NbCo6Ti5 [Cmmm] by r2SCAN+rVV10 -> unit cell volume (24 atoms) 322.1 Å³
Nowotny–Juza lithium zinc phosphide by optB88-vdW -> cell volume 192.2 Å³, number of atoms in the cell 12, volume per atom 16.02 Å³
Ag2LiAsSe4 [I-4] by r2SCAN meta-GGA -> cell volume (16 atoms) 402.8 Å³, volume per atom 25.17 Å³
Cs$_{2}$GeBr$_{3}$Cl$_{2}$I [Cm, #8] by DFT (PBEsol) -> unit cell volume 613.2 Å³, number of atoms in the cell 18
Ti$_{3}$Nb [Pmmn, #59] by r2SCAN meta-GGA -> unit cell volume 139.5 Å³, number of formula units Z 2, volume per atom 17.43 Å³
Hg3ScC [Pm-3m, #221] by PET-OMat-S (machine-learned potential) -> cell volume V (Z = 1) 104.0 Å³
Ba2AsCl [R-3m] by PET-OMAD-S (machine-learned potential) -> unit-cell volume (hexagonal axes) 425.1 Å³, number of formula units Z 3, volume per atom 35.43 Å³
Li$_{2}$ThGeS$_{4}$ [P2/m, #10] by DFT (PBEsol) -> unit cell volume 161.0 Å³, number of formula units Z 1
LaCoIr [Imma, #74] by BLYP -> unit cell volume 223.3 Å³, number of atoms in the cell 12
SrPbAl4Te8 [P422] by DFT (PBE) -> volume of the conventional unit cell (Z = 1) 469.2 Å³, volume per atom 33.52 Å³
ordered Hf$_{0.5}$Ti$_{0.5}$OS [Cmmm, #65] by DFT (PBEsol) -> unit cell volume 182.4 Å³, number of atoms in the cell 12, volume per atom 15.20 Å³
TaNb$_{7}$ [Immm, #71] by r2SCAN meta-GGA -> volume of the conventional unit cell 288.3 Å³, number of formula units Z 2
Ba$_{2}$Sr$_{2}$Zn [I4/mmm, #139] by DFT (PBEsol) -> unit cell volume (Z = 2) 448.8 Å³
BaLaIr4Ge4 [P4/mmm] by r2SCAN meta-GGA -> cell volume 199.3 Å³, number of formula units Z 1
RuPdPt$_{6}$ [P4/mmm, #123] by r2SCAN meta-GGA -> conventional cell volume (8 atoms) 120.7 Å³
NaKSe [F-43m] by r2SCAN meta-GGA -> unit-cell volume (Z = 4) 388.5 Å³, volume per atom 32.37 Å³